We ran GGA-PBE on TlPbVS4 [I222] and found that its net magnetization is 0.0 μ_B/atom.

When Fe2PdNi [P4/mmm] is calculated with GGA-PBEsol, the density of states N(E) averaged over approximately EF ± 0.4 eV is 0.720 states/eV per atom, the spin polarization near EF is -47.33 % and the largest local magnetic moment (spin contribution) is 2.800 μB.

When rhombohedral Pb2AlAsO6 [R3, No. 146] is calculated with r2SCAN+rVV10, the net magnetization is 0.0 μ_B/atom.

We ran r2SCAN+rVV10 on cubic ordered Na0.25Li0.75TaO3 [Im-3, No. 204] and found that its theoretical density is 7.44 g/cm³ and its crystal binding energy relative to isolated atoms is 6.63 eV per atom.

When trigonal La2SCl2 [P-3m1, No. 164] is calculated with GGA-PBE, the formation energy from the elements is -2.2 eV per atom.

When monoclinic Rb2SrCd2O4 [C2/m, No. 12] is calculated with r2SCAN meta-GGA, the formation energy from the elements is -1.6 eV per atom.

We ran r2SCAN+rVV10 on Rb2AgTaS4 [Fddd] and found that its theoretical density is 4.21 g/cm³ and its crystal binding energy relative to isolated atoms is 4.39 eV per atom.

When B1 YS is calculated with r2SCAN meta-GGA, the electrical resistivity at 300 K is 26 μΩ-cm.

When tetragonal Sb2Te3 [I4/m, No. 87] is calculated with r2SCAN+D4, the formation energy from the elements is 0.0 eV per atom. As measured, Sb2Te3 (rhombohedral, R-3m) has a formation enthalpy of -56.5 kJ/mol, or -0.117 eV/atom (298 K).

When CsCl-type RuTi is calculated with GGA-PBEsol, the compression modulus is 235 GPa.

We ran PET-OMAD-S (machine-learned potential) on L21 ZrCu2Al and found that its polycrystalline shear modulus in the Voigt-Reuss-Hill approximation is 38.74 GPa, its aggregate Young's modulus Y (VRH) is 105.5 GPa, its second-order elastic constant C11 is 160.7 GPa, its second-order elastic constant C12 is 110.4 GPa, its second-order elastic constant C44 is 51.73 GPa and its Voigt-Reuss-Hill Poisson ratio ν_VRH is 0.362.

We ran GGA-PBE on tetragonal NbP [I41md, No. 109] (pressurized to 12 GPa) and found that its mean atomic volume is 15 Å³/atom.